Simulation summary

formula	symmetry	theory	cohesive energy by diffusion Monte Carlo [eV per atom]
orthorhombic Be2 N3 P1	Cmc21, no. 36	diffusion Monte Carlo on cohesion (with LDA's fixed nodes)	5.32